With r2SCAN, we obtain for Mn2Ni3Sb2 (#115) a total magnetic moment of 8.47 μB per formula unit.
Calculations on Ni2Cu (#139) with LDA (remark: other calculations of this phase find no net moment) yield a total magnetic moment of 0.77 μB per formula unit.
With r2SCAN, we obtain for Ag8Ta7TeF48 (Amm2) (remark: the magnetic order is undecided) a total magnetic moment of 1.00 μB per formula unit.
With r2SCAN, we obtain for LiFe3Te4 (#215) a total magnetic moment of 3.00 μB per formula unit.
With r2SCAN, we obtain for LiFe3As2 (#99) a total magnetic moment of 1.33 μB per formula unit.
With PBEsol, we obtain for WCo (#166) a total magnetic moment of 0.44 μB per formula unit.
With r2SCAN, we obtain for Y13Co2 (#12) a total magnetic moment of 0.00 μB per formula unit.
Calculations on Ag4Fe2Cr2O11 (P321) with r²SCAN+rVV10 yield a total magnetic moment of 0.00 μB per formula unit.
Calculations on Rb2NaInF6 (#164) with PBE0 yield a total magnetic moment of 0.00 μB per formula unit.
With r²SCAN+rVV10, we obtain for TlSbSe2 (#11) a total magnetic moment of 0.00 μB per formula unit.
With r²SCAN+U, we obtain for ZnCo3Fe8O16 (#115) a total magnetic moment of 31.00 μB per formula unit.
Calculations on Ta2MoO6 (#162) with r²SCAN+U yield a total magnetic moment of 0.00 μB per formula unit.